DFT results

Ca4AuIn in P2_1/m; r²SCAN; plasma energy: 2.23 eV; square root of the mean-square Fermi velocity: 2.96 ×10⁵ m/s; ρλ: 32.1 ×10⁻¹⁶ Ω m²; smallest principal plasma frequency: 2.03 eV; maximum Drude plasma frequency: 2.49 eV; resistivity–mean free path product along the best axis: 26.6 ×10⁻¹⁶ Ω m²
CuNbPtS4 in I-4; r²SCAN; D_calc: 4.98 g/cm3; E_hull (compound itself excluded from the hull): 189 meV per atom; cohesive energy E_c: 4.60 eV per atom
C49 TiSi2 in Cmcm, at 300 K; r²SCAN; wavenumber below which vibrational modes carry 50% of the heat current: 195 cm^-1; wavenumber below which vibrational modes carry 90% of the heat current: 298 cm^-1
Nb2Cr3Co in R-3m; r²SCAN; lowest zone-center optical phonon frequency (negative if imaginary): 155.7 cm^-1
Fe5Co(010) surface in Cmmm, top layer 2 Fe, then FeCo; r²SCAN; surface energy: 2.60 J/m^2
MnVFeSi in F-43m, 1 + 1 superlattice; SevenNet-0 (machine-learned potential) (remark: not the ground state); VRH Poisson's ratio: 0.432
MgZrP in P4/nmm; r²SCAN; N_4d(E_F) of Zr in states/(eV·Zr atom): 0.44; N_3p(E_F) of P in states/(eV·P atom): 0.019
LaBiS in I4/mmm; r²SCAN+rVV10; imaginary part of the interband dielectric function at 3 eV: 9.4; imaginary part of the interband dielectric function at 5 eV: 7.6
NaGaH3 in P2_1/c; r²SCAN; nearest-neighbour bond length d(Ga–H): 1.60 Å; nearest-neighbour bond length d(Na–H): 2.19 Å
Sc5Pd4Zn in P4/mmm; r²SCAN; elastic constant C11: 156 GPa; elastic constant C12: 87.1 GPa; elastic constant C13: 97.8 GPa; elastic constant C33: 125 GPa; elastic constant C44: 44.0 GPa; elastic constant C66: 51.2 GPa
BaCaRh2In4 in Amm2; r²SCAN; imaginary part of the interband dielectric function at 3 eV: 12; imaginary part of the interband dielectric function at 5 eV: 5.8
Ba3Fe2O8 in C2/m; r²SCAN+U (remark: has imaginary modes); wavenumber of the most imaginary phonon mode: -32 cm^-1; highest phonon frequency ω_max: 813 cm^-1; highest zone-center longitudinal optical phonon frequency: 802 cm^-1
Mg2Pt3Ge in R-3m; r²SCAN; avg. Bader charge (Mg): 1.63 e; avg. Bader charge (Pt): -1.22 e; avg. Bader charge (Ge): 0.40 e
Ba2Y2O5 in C2/m, Mn on Y's site, in the growth that favours it most; r²SCAN with HSE06 band edges (remark: further charges may be stable); E_form at the VBM (q = +1): 0.05 eV; E_form at the VBM (q = -1): 4.26 eV
CuMn2(PO4)2 in P-1; r²SCAN+U; √⟨u²⟩ per Cartesian component for Cu at 0 K: 0.042 Å; √⟨u²⟩ per Cartesian component for Mn at 0 K: 0.045 Å; √⟨u²⟩ per Cartesian component for P at 0 K: 0.041 Å; √⟨u²⟩ per Cartesian component for O at 0 K: 0.058 Å
AgHg3Cl8 in P-1; r²SCAN+rVV10; AFM–PM transition temperature T_N: 25 K; mean-field ordering temperature: 59 K; Curie-Weiss temperature θ_CW: -59 K; magnon bandwidth: 31 meV; fastest spin-wave speed: 25 km/s